Computed values

- intermetallic Ta6W5Cr [Immm, no. 71]: r²SCAN states at the Fermi level 0.58 per eV per atom
- zinc oxide (ZnO) [Pmmn, no. 59]: r²SCAN energy of formation -1.55 eV per atom [measured: ZnO (P63mc): formation enthalpy -348 kJ/mol (298 K)]
- K6OSeS [P3m1, no. 156], m/n superlattice, m = 1, n = 1: AM05 energy of formation -0.99 eV per atom
- La2Pt4As3P [P-4m2, no. 115]: r²SCAN permittivity at 633 nm (ε1) 3.1, permittivity at 633 nm (ε2) 15
- AuIrSe2 (gold iridium selenide) [R-3m, no. 166]: PET-OMat-S (machine-learned potential) (remark: without LO-TO splitting) top optical phonon 267 cm⁻¹
- BaBiBS4 [C2/m, no. 12], hydrogen at an interstitial site, in the growth limit that most favours this defect: r2SCAN with HSE06 band edges formation energy with Fermi level in mid gap 0.80 eV
- NaLiNpF6 (sodium lithium neptunium fluoride) [P-31c, no. 163]: r²SCAN energy above hull 65 meV/atom, cohesive energy 4.93 eV/atom, density 5.05 g/cm³
- MgHgSe2 (magnesium mercury selenide) [Pmn2_1, no. 31]: r2SCAN+rVV10 (remark: without LO-TO splitting) top optical phonon 299 cm⁻¹
- NaCaBr3 (sodium calcium bromide) [R-3, no. 148]: r2SCAN+rVV10 electrons per atom (filled shells, Br 4p) 5.7, band centre from the valence band top (filled shells, Br 4p) -0.99 eV
- Pb2OF2 [P4_2/nmc, no. 137]: r²SCAN mean electron mass 0.55 electron masses
- KZn4(BO3)3 [P2/c, no. 13]: SCAN energy of formation -2.13 eV per atom
- monoclinic HfO2 [P21/c], electrons: HSE06 + spin-orbit coupling Seebeck coefficient at 600 K (doping 1e+18 per cm³) -663 μV/K, Seebeck coefficient at 600 K (doping 1e+19 per cm³) -465 μV/K, Seebeck coefficient at 600 K (doping 1e+20 per cm³) -272 μV/K, Seebeck coefficient at 600 K (doping 1e+21 per cm³) -113 μV/K
- MnInCr2O6 [P1]: HSE sizes of the largest moments within atomic spheres (Mn) 3.39 μB, sizes of the largest moments within atomic spheres (Cr) 2.43 μB
- BiRhS2 (bismuth rhodium sulfide) [R-3m, no. 166]: r²SCAN nearest neighbours (Rh–S) 2.37 Å, nearest neighbours (Bi–S) 2.83 Å
- PtSn2Bi2Se2 [C2/m]: r2SCAN+rVV10 bulk modulus 35 GPa
- YIn on AlGaN2(10-10): r2SCAN with HSE06 band edges (remark: this method failed its lab check) electron barrier 2.16 eV, hole barrier 2.02 eV